DFT results

AuLiTi [I4mm, no. 107], in the TiPdAu lattice by PBEsol+DMFT → electronic heat capacity coefficient γ 9.636 mJ/(mol K²)
α-Mg4B2S6O25 by r2SCAN → isochoric heat capacity (50 K) 78 J/(mol K), isochoric heat capacity (100 K) 211 J/(mol K), isochoric heat capacity (200 K) 414 J/(mol K), isochoric heat capacity (298 K) 551 J/(mol K), isochoric heat capacity (600 K) 766 J/(mol K), isochoric heat capacity (1000 K) 858 J/(mol K)
EuInN [P4/nmm] by r2SCAN → energy above hull 0.0 meV/atom, cohesive energy 3.91 eV/atom, states at Fermi level 0.78 per eV per atom, unenhanced Sommerfeld coefficient 5.49 mJ/(mol K²), density 8.09 g/cm³
Ca3LaSn12 [P4/mmm] by r2SCAN → energy above hull 41 meV/atom, cohesive energy 3.49 eV/atom, states at Fermi level 0.39 per eV per atom, unenhanced Sommerfeld coefficient 14.7 mJ/(mol K²), density 6.51 g/cm³, formation energy with spin-orbit coupling -0.407 eV/atom
BiSr2Sb2 [Immm, no. 71] by r²SCAN+rVV10 → energy above hull 4 meV/atom, cohesive energy 3.34 eV/atom, states at Fermi level 0.42 per eV per atom, unenhanced Sommerfeld coefficient 4.90 mJ/(mol K²), density 6.29 g/cm³, formation energy with spin-orbit coupling -0.933 eV/atom
ordered TaW0.5Mo0.5 [F-43m, no. 216] by PBEsol+DMFT → electronic heat capacity coefficient γ 3.710 mJ/(mol K²)
Cu2LuLaO5 [Cm, no. 8] by PBEsol+DMFT → electronic heat capacity coefficient γ 12.420 mJ/(mol K²)
Sn2YGe [P4/mmm, no. 123] by r2SCAN → energy above hull 150 meV/atom, cohesive energy 3.99 eV/atom, states at Fermi level 0.49 per eV per atom, unenhanced Sommerfeld coefficient 4.64 mJ/(mol K²), density 6.93 g/cm³, formation energy with spin-orbit coupling -0.359 eV/atom
Y3Ru2In [P4/mmm], +1% biaxial strain in the (110) plane by PBEsol+DMFT → electronic heat capacity coefficient γ 8.274 mJ/(mol K²)
Pd2Hf2Ge [P4/mbm, no. 127] by r2SCAN → energy above hull 247 meV/atom, cohesive energy 5.54 eV/atom, states at Fermi level 0.34 per eV per atom, unenhanced Sommerfeld coefficient 4.05 mJ/(mol K²), density 11.82 g/cm³, formation energy with spin-orbit coupling -0.581 eV/atom
Sc4MgS5 [I4/m, no. 87] by r2SCAN → energy above hull 49 meV/atom, cohesive energy 5.24 eV/atom, states at Fermi level 0.45 per eV per atom, unenhanced Sommerfeld coefficient 10.6 mJ/(mol K²), density 3.42 g/cm³
CrPt8Ga2 [C2/m] by r2SCAN → energy above hull 83 meV/atom, cohesive energy 5.34 eV/atom, states at Fermi level 0.72 per eV per atom, unenhanced Sommerfeld coefficient 18.6 mJ/(mol K²), density 17.62 g/cm³, formation energy with spin-orbit coupling -0.353 eV/atom